First-principles data

| Formula | Space group | System | Method | E_g (DMFT, paramagnetic) [eV] | Largest long-lived local moment along one axis in paramagnetic DMFT [μB] | Maximum DMFT instantaneous local moment √⟨m_z²⟩ [μB] |
|---|---|---|---|---|---|---|
| CaLaCoRuO6 | P2_1 | double counting: following, kelvin: 600 | PBEsol+DMFT at 600 K, paramagnetic | 1.3 | 2.78 | 2.82 |